First-principles data

Formula & Space group & Method & Result \\
\hline
Ca2BiNbO6 & Amm2 & PBE & unit cell volume (20 atoms) 435.4 Å³ \\
Rb$_2$NaTa$_3$O$_9$ & P$\bar{3}$m1 & HSE06 & unit cell volume (15 atoms) 191.7 Å³ \\
ordered Sr$_{0.5}$Ca$_{0.5}$F$_2$ & P2$_1$/m & r2SCAN & unit cell volume (12 atoms) 162.1 Å³ \\
CaAgLaGa & F$\bar{4}$3m & LAK & unit cell volume (16 atoms) 440.8 Å³ \\
Ca$_2$MnRhO$_6$ & C2/m & r2SCAN+U & unit cell volume (20 atoms) 217.6 Å³ \\
CaBe$_2$As$_2$ & P$\bar{3}$m1 & r2SCAN & unit cell volume 88.20 Å³; number of atoms in the cell 5 \\
PrY$_3$In$_4$(AsO$_4$)$_8$ & I$\bar{4}$2m & B3LYP & unit cell volume (96 atoms) 1265 Å³ \\
Y2ScPt3 & Pnma & r2SCAN & unit cell volume (24 atoms) 502.3 Å³; volume per atom 20.93 Å³ \\
Hf$_2$TiPd$_2$Ni$_2$As$_4$ & Pm & SG4 & unit cell volume 176.2 Å³; number of formula units Z 1; volume per atom 16.01 Å³ \\
CsBeSbSe3 & Cmc21 & r2SCAN+rVV10 & unit cell volume (Z = 4) 686.9 Å³; volume per atom 28.62 Å³ \\
MgSc$_2$O$_4$ & R3m & r2SCAN & unit cell volume (hexagonal axes, 42 atoms) 497.6 Å³ \\
SrPtO$_3$ & Imma & PBEsol & unit cell volume 247.0 Å³; number of atoms in the cell 20 \\
CuAg$_2$P & P1 & r2SCAN+rVV10 & unit cell volume (80 atoms) 1269 Å³; volume per atom 15.86 Å³ \\
TiCuAl2 & P4/mmm & PET-MAD-S 1.6 (machine-learned potential) & unit cell volume (4 atoms) 57.51 Å³ \\
ZrRhPdPt & Pmmm & r2SCAN & unit cell volume 63.08 Å³; number of formula units Z 1 \\
Sr3Ti5O12 & Ia-3d & r2SCAN+U & unit cell volume (Z = 8) 2147 Å³; volume per atom 13.42 Å³ \\
Y$_{11}$HfGe$_6$Se$_6$ & C2 & HSE06 & unit cell volume 1165 Å³; number of atoms in the cell 48; volume per atom 24.27 Å³ \\
Te$_2$AsPCl$_2$ & Cm & HSE06+D3(BJ) & unit cell volume 595.7 Å³; number of atoms in the cell 24 \\
Li4SnSiP4 & Amm2 & PBE & unit cell volume 370.7 Å³; number of formula units Z 2 \\
NaMnWCl$_6$ & R3 & r2SCAN+U & unit cell volume (hexagonal axes, Z = 3) 649.9 Å³ \\
ZnIn$_2$GeO$_6$ & R3 & PBEsol & unit cell volume (hexagonal axes, Z = 3) 337.1 Å³ \\
TlInGeCl3I3 & R3m & LDA & unit cell volume (hexagonal axes) 797.4 Å³; number of formula units Z 3 \\
Ca$_2$SbVO$_6$ & P2$_1$/c & CHGNet 0.3.0 (machine-learned potential) & unit cell volume 244.2 Å³; number of formula units Z 2 \\
MgCd$_4$STe$_4$ & I$\bar{4}$m2 & vdW-DF-C09 & unit cell volume 646.0 Å³; number of formula units Z 2; volume per atom 32.30 Å³ \\